First-principles data

Q: What does r2SCAN give for RaBaCu4As4 [P4/mmm]?
A: The volume is 21.3 Å³/atom.